Computed values

With DFT (r2SCAN), we obtain for tetragonal intermetallic Rh2In2Ga (space group P4/mbm) an E above hull of 68 meV/atom, a cohesive energy of the solid of 4.19 eV per atom, an electronic DOS g(EF) of 0.51 per eV per atom, a band-structure Sommerfeld coefficient γ_band of 5.95 mJ/(mol K²) and a mass per unit volume of 9.63 g cm⁻³.
Calculations on orthorhombic Al3Hf2Ir2NiTi (space group Amm2) with DFT (r2SCAN) yield an E above hull of 21 meV/atom, a cohesive energy of the solid of 6.11 eV per atom, an electronic DOS g(EF) of 0.20 per eV per atom, a band-structure Sommerfeld coefficient γ_band of 4.14 mJ/(mol K²), a mass per unit volume of 10.8 g cm⁻³ and an E_form (SOC) of -0.878 eV per atom.
Calculations on monoclinic Na2CrZr2S6 (sodium chromium zirconium sulfide) (space group C2/m) with DFT (r2SCAN) yield an E above hull of 22 meV/atom, a cohesive energy of the solid of 4.74 eV per atom, an electronic DOS g(EF) of 0.30 per eV per atom, a band-structure Sommerfeld coefficient γ_band of 7.8 mJ/(mol K²) and a mass per unit volume of 3.41 g cm⁻³.
Calculations on hexagonal Y2Co12P7 (yttrium cobalt phosphide) (space group P-6) with DFT (r2SCAN) yield an E above hull of 0.0 meV/atom, a cohesive energy of the solid of 4.95 eV per atom, an electronic DOS g(EF) of 0.33 per eV per atom, a band-structure Sommerfeld coefficient γ_band of 16.2 mJ/(mol K²) and a mass per unit volume of 7.34 g cm⁻³.
With DFT (r2SCAN), we obtain for orthorhombic intermetallic La4AlSn3 (space group Pmm2) an E above hull of 39 meV/atom, a cohesive energy of the solid of 4.45 eV per atom, an electronic DOS g(EF) of 0.52 per eV per atom, a band-structure Sommerfeld coefficient γ_band of 9.68 mJ/(mol K²), a mass per unit volume of 6.15 g cm⁻³ and an E_form (SOC) of -0.820 eV per atom.
With DFT (r2SCAN), we obtain for tetragonal AsLiNU (space group P4/nmm) an E above hull of 1 meV/atom, a cohesive energy of the solid of 4.94 eV per atom, an electronic DOS g(EF) of 0.44 per eV per atom, a band-structure Sommerfeld coefficient γ_band of 4.16 mJ/(mol K²), a mass per unit volume of 8.59 g cm⁻³ and an E_form (SOC) of -1.310 eV per atom.
With DFT (r2SCAN), we obtain for tetragonal Fe2PtGe (iron platinum germanide) (space group P4/mmm) an E above hull of 86 meV/atom, a cohesive energy of the solid of 4.89 eV per atom, an electronic DOS g(EF) of 0.59 per eV per atom, a band-structure Sommerfeld coefficient γ_band of 5.52 mJ/(mol K²), a mass per unit volume of 11.58 g cm⁻³ and an E_form (SOC) of -0.162 eV per atom.
With DFT (r2SCAN), we obtain for tetragonal intermetallic MgNbPt2 (space group P4/mmm) an E above hull of 2 meV/atom, a cohesive energy of the solid of 5.68 eV per atom, an electronic DOS g(EF) of 0.32 per eV per atom, a band-structure Sommerfeld coefficient γ_band of 3.08 mJ/(mol K²), a mass per unit volume of 13.31 g cm⁻³ and an E_form (SOC) of -0.788 eV per atom.
Calculations on tetragonal intermetallic ZrCrIn5 (space group P4/mmm) with DFT (r2SCAN) yield an E above hull of 77 meV/atom, a cohesive energy of the solid of 3.16 eV per atom, an electronic DOS g(EF) of 0.39 per eV per atom, a band-structure Sommerfeld coefficient γ_band of 6.37 mJ/(mol K²) and a mass per unit volume of 7.59 g cm⁻³.
Calculations on monoclinic intermetallic Ba2IrIn (space group Cm) with r²SCAN+rVV10 yield an E above hull of 127 meV/atom, a cohesive energy of the solid of 3.99 eV per atom, an electronic DOS g(EF) of 0.85 per eV per atom, a band-structure Sommerfeld coefficient γ_band of 8.04 mJ/(mol K²), a mass per unit volume of 6.12 g cm⁻³ and an E_form (SOC) of -0.299 eV per atom.
Calculations on CrB-type BV with DFT (r2SCAN) yield an E above hull of 0.0 meV/atom, a cohesive energy of the solid of 6.35 eV per atom, an electronic DOS g(EF) of 0.28 per eV per atom, a band-structure Sommerfeld coefficient γ_band of 1.34 mJ/(mol K²) and a mass per unit volume of 5.72 g cm⁻³. Measurements on it find a density of 5.6 g/cm³.
With DFT (r2SCAN), we obtain for tetragonal La2CoPd3As4 (lanthanum cobalt palladium arsenide) (space group P-4m2) an E above hull of 48 meV/atom, a cohesive energy of the solid of 4.56 eV per atom, an electronic DOS g(EF) of 0.26 per eV per atom, a band-structure Sommerfeld coefficient γ_band of 6.1 mJ/(mol K²) and a mass per unit volume of 8.23 g cm⁻³.
Calculations on orthorhombic Co3B (cobalt boride) (space group Pnma) with DFT (r2SCAN) yield an E above hull of 36 meV/atom, a cohesive energy of the solid of 5.20 eV per atom, an electronic DOS g(EF) of 0.78 per eV per atom, a band-structure Sommerfeld coefficient γ_band of 7.36 mJ/(mol K²) and a mass per unit volume of 8.43 g cm⁻³. When it is measured, the Sommerfeld coefficient is 21.148 mJ/(mol K²) and the density is 8.13 g/cm³ (orthorhombic, theoretical density).
With r²SCAN+rVV10, we obtain for monoclinic AsBi3Se2 (space group C2/c) an E above hull of 125 meV/atom, a cohesive energy of the solid of 2.82 eV per atom, an electronic DOS g(EF) of 0.50 per eV per atom, a band-structure Sommerfeld coefficient γ_band of 7.02 mJ/(mol K²), a mass per unit volume of 8.70 g cm⁻³ and an E_form (SOC) of -0.120 eV per atom.
With DFT (r2SCAN), we obtain for orthorhombic Sr3Al2Ge2 (strontium aluminum germanide) (space group Immm) an E above hull of 0.0 meV/atom, a cohesive energy of the solid of 3.51 eV per atom, an electronic DOS g(EF) of 0.27 per eV per atom, a band-structure Sommerfeld coefficient γ_band of 4.41 mJ/(mol K²) and a mass per unit volume of 3.87 g cm⁻³.
Calculations on triclinic As2Eu2O7 (space group P1) with DFT (r2SCAN) yield an E above hull of 0.0 meV/atom, a cohesive energy of the solid of 5.06 eV per atom, an electronic DOS g(EF) of 0.98 per eV per atom, a band-structure Sommerfeld coefficient γ_band of 25.3 mJ/(mol K²) and a mass per unit volume of 6.08 g cm⁻³.
With DFT (r2SCAN), we obtain for Zr5ZnAl3 (space group P63/mcm) an E above hull of 35 meV/atom, a cohesive energy of the solid of 4.96 eV per atom, an electronic DOS g(EF) of 0.68 per eV per atom, a band-structure Sommerfeld coefficient γ_band of 14.49 mJ/(mol K²) and a mass per unit volume of 5.62 g cm⁻³.
Calculations on orthorhombic AmBa2Cu2O7Tl (space group Pmm2) with r²SCAN+U yield an E above hull of 30 meV/atom, an electronic DOS g(EF) of 0.11 per eV per atom, a band-structure Sommerfeld coefficient γ_band of 3.2 mJ/(mol K²), a mass per unit volume of 8.35 g cm⁻³ and an E_form (SOC) of -2.043 eV per atom.
With r²SCAN+rVV10, we obtain for orthorhombic FeTaTe4 (iron tantalum telluride) (space group Pmn21) an E above hull of 19 meV/atom, a cohesive energy of the solid of 4.13 eV per atom, an electronic DOS g(EF) of 0.29 per eV per atom, a band-structure Sommerfeld coefficient γ_band of 4.08 mJ/(mol K²), a mass per unit volume of 8.05 g cm⁻³ and an E_form (SOC) of -0.250 eV per atom. When FeTaTe4 (Pmn21) is measured, the density is 8.35 g/cm³ (β, single crystal, 295 K, crystal partly transformed by heating to 450 °C, poor refinement, single-crystal X-ray diffraction).
With DFT (r2SCAN), we obtain for Y2Rh4GaGe3 (space group P-4m2) an E above hull of 24 meV/atom, a cohesive energy of the solid of 5.37 eV per atom, an electronic DOS g(EF) of 0.65 per eV per atom, a band-structure Sommerfeld coefficient γ_band of 15.3 mJ/(mol K²) and a mass per unit volume of 8.32 g cm⁻³.
With DFT (r2SCAN), we obtain for rhombohedral MnHf3Se6 (manganese hafnium selenide) (space group R-3) an E above hull of 8 meV/atom, a cohesive energy of the solid of 5.14 eV per atom, an electronic DOS g(EF) of 0.30 per eV per atom, a band-structure Sommerfeld coefficient γ_band of 7.1 mJ/(mol K²), a mass per unit volume of 7.71 g cm⁻³ and an E_form (SOC) of -1.388 eV per atom.
Calculations on cubic NiRuCuSi (nickel ruthenium copper silicide) (space group F-43m) with DFT (r2SCAN) yield an E above hull of 101 meV/atom, a cohesive energy of the solid of 5.17 eV per atom, an electronic DOS g(EF) of 0.44 per eV per atom, a band-structure Sommerfeld coefficient γ_band of 4.16 mJ/(mol K²) and a mass per unit volume of 8.96 g cm⁻³.
With DFT (r2SCAN), we obtain for orthorhombic intermetallic LaZnGa2 (space group Cmcm) an E above hull of 137 meV/atom, a cohesive energy of the solid of 3.31 eV per atom, an electronic DOS g(EF) of 0.38 per eV per atom, a band-structure Sommerfeld coefficient γ_band of 3.56 mJ/(mol K²) and a mass per unit volume of 6.82 g cm⁻³.
Calculations on hexagonal intermetallic Mg14CrZn (space group P-6m2) with DFT (r2SCAN) yield an E above hull of 50 meV/atom, a cohesive energy of the solid of 1.77 eV per atom, an electronic DOS g(EF) of 0.36 per eV per atom, a band-structure Sommerfeld coefficient γ_band of 13.8 mJ/(mol K²) and a mass per unit volume of 2.22 g cm⁻³.
Calculations on Pt3Sb2 (space group Ibam) with DFT (r2SCAN) yield an E above hull of 8 meV/atom, a cohesive energy of the solid of 4.81 eV per atom, an electronic DOS g(EF) of 0.25 per eV per atom, a band-structure Sommerfeld coefficient γ_band of 2.95 mJ/(mol K²), a mass per unit volume of 14.25 g cm⁻³ and an E_form (SOC) of -0.330 eV per atom.
With DFT (r2SCAN), we obtain for orthorhombic Ag2AsS3 (space group Imm2) an E above hull of 38 meV/atom, a cohesive energy of the solid of 3.03 eV per atom, an electronic DOS g(EF) of 0.25 per eV per atom, a band-structure Sommerfeld coefficient γ_band of 3.60 mJ/(mol K²) and a mass per unit volume of 4.73 g cm⁻³.
With DFT (r2SCAN), we obtain for monoclinic Ni7Ge3 (nickel germanide) (space group C2/m) an E above hull of 38 meV/atom, a cohesive energy of the solid of 4.64 eV per atom, an electronic DOS g(EF) of 0.49 per eV per atom, a band-structure Sommerfeld coefficient γ_band of 11.6 mJ/(mol K²) and a mass per unit volume of 9.21 g cm⁻³.
Calculations on tetragonal CaLaP (calcium lanthanum phosphide) (space group I4/mmm) with r²SCAN+rVV10 yield an E above hull of 100 meV/atom, a cohesive energy of the solid of 4.44 eV per atom, an electronic DOS g(EF) of 0.71 per eV per atom, a band-structure Sommerfeld coefficient γ_band of 5.01 mJ/(mol K²) and a mass per unit volume of 4.44 g cm⁻³.
Calculations on orthorhombic intermetallic HfZnAl (space group Imma) with DFT (r2SCAN) yield an E above hull of 0.0 meV/atom, a cohesive energy of the solid of 4.24 eV per atom, an electronic DOS g(EF) of 0.51 per eV per atom, a band-structure Sommerfeld coefficient γ_band of 3.60 mJ/(mol K²), a mass per unit volume of 9.07 g cm⁻³ and an E_form (SOC) of -0.436 eV per atom.
With DFT (r2SCAN), we obtain for hexagonal Ti5Si (titanium silicide) (space group P-62m) an E above hull of 103 meV/atom, a cohesive energy of the solid of 4.94 eV per atom, an electronic DOS g(EF) of 1.04 per eV per atom, a band-structure Sommerfeld coefficient γ_band of 14.70 mJ/(mol K²) and a mass per unit volume of 4.58 g cm⁻³.
Calculations on orthorhombic NdNiC2 (neodymium nickel carbide) (space group Amm2) with DFT (r2SCAN) yield an E above hull of 0.0 meV/atom, an electronic DOS g(EF) of 0.38 per eV per atom, a band-structure Sommerfeld coefficient γ_band of 3.60 mJ/(mol K²) and a mass per unit volume of 7.12 g cm⁻³.
Calculations on hexagonal CGe3Mo5 (space group P63/mcm) with DFT (r2SCAN) yield an E above hull of 78 meV/atom, a cohesive energy of the solid of 5.34 eV per atom, an electronic DOS g(EF) of 0.65 per eV per atom, a band-structure Sommerfeld coefficient γ_band of 13.68 mJ/(mol K²) and a mass per unit volume of 9.34 g cm⁻³.